First-principles data

CuK2AsSe4 in Fddd, neutral V_{Cu} / DFT (r2SCAN) / change in net magnetic moment per vacancy 0.94 μB
SnPdSm in Pnma, neutral V_{Pd} / DFT (r2SCAN) (remark: 4f moments left out) / change in net magnetic moment per vacancy 0.00 μB
BiAu2ThLa4 in I4/mcm, neutral V_{Bi} / r2SCAN+rVV10 / change in net magnetic moment per vacancy 1.45 μB
Na3AsSe3 in P213, neutral V_{Se} / DFT (r2SCAN) / change in net magnetic moment per vacancy 0.00 μB
NaSbBr4 in C2/c, neutral V_{Br} / r2SCAN+rVV10 / change in net magnetic moment per vacancy 1 μB
Hf2Ni2AlSb in I-42d, neutral Ni vacancy / DFT (r2SCAN) / change in net magnetic moment per vacancy 0.00 μB
Nb2SrO4 in Pbcm, neutral V_{Nb} / DFT (r2SCAN) / change in net magnetic moment per vacancy 1 μB
NbSr2TlO6 in P21/c, neutral V_{O} / DFT (r2SCAN) / change in net magnetic moment per vacancy 0.00 μB